DFT results

Calculations on Mo₃W₃Si₂ (space group R32) with WC yield a volume of the conventional unit cell (hexagonal axes) of 353.3 Å³ and a number of formula units Z of 3.

With SG4, we obtain for CaLaInSn (space group Amm2) a volume of the conventional unit cell of 244.8 Å³, a number of atoms in the cell of 8 and a volume per atom of 30.59 Å³.

With r2SCAN, we obtain for hcp indium a volume of the conventional unit cell (2 atoms) of 52.98 Å³.

With r²SCAN+D3(BJ)-ATM, we obtain for BaCaPdO₄ (space group P2/m) a volume of the conventional unit cell of 115.5 Å³ and a number of formula units Z of 1.

With PBEsol, we obtain for ScRhGaAl4 (space group P4/mmm) a volume of the conventional unit cell (7 atoms) of 116.0 Å³ and a volume per atom of 16.57 Å³.

Calculations on MgSc₂Zn (space group Fm3̄m) with PET-OMAD-S (machine-learned potential) yield a volume of the conventional unit cell of 319.5 Å³ and a number of formula units Z of 4.

Calculations on CsCuTiSeS₂ (space group C222₁) with r²SCAN+rVV10 yield a volume of the conventional unit cell (24 atoms) of 638.2 Å³.

Calculations on CdHgTe₂ (space group P4̄m2) with LDA yield a volume of the conventional unit cell of 131.6 Å³ and a number of formula units Z of 1.

Calculations on SrCo3AlGa (space group P63/mmc) with PBEsol yield a volume of the conventional unit cell (12 atoms) of 182.2 Å³.

Calculations on MnRuAs (space group P6̄2m) with SevenNet-0 (machine-learned potential) yield a volume of the conventional unit cell of 134.1 Å³ and a number of formula units Z of 3.

With HSE06, we obtain for Sc6S2OSe6 (space group Imm2) a volume of the conventional unit cell of 962.8 Å³, a number of atoms in the cell of 30 and a volume per atom of 32.09 Å³.

Calculations on ordered Mg₀.₅Cd₀.₅BeTe₂ (space group P3m1) with HSE12 yield a volume of the conventional unit cell (8 atoms) of 223.4 Å³.

Calculations on Hf₂IrCu (space group Fm3̄m) with r2SCAN yield a volume of the conventional unit cell of 274.2 Å³ and a number of atoms in the cell of 16.

Calculations on EuRuAl₃ (space group P4/mmm) with PBE+U yield a volume of the conventional unit cell of 282.6 Å³, a number of formula units Z of 3 and a volume per atom of 18.84 Å³.

Calculations on ordered Mg₀.₇₅Zn₀.₂₅O (space group P4/mmm) with r2SCAN yield a volume of the conventional unit cell (8 atoms) of 75.26 Å³ and a volume per atom of 9.408 Å³.

Calculations on CsIF₂ (space group R3̄m) with r²SCAN+rVV10 yield a volume of the conventional unit cell (hexagonal axes, 12 atoms) of 374.9 Å³ and a volume per atom of 31.24 Å³.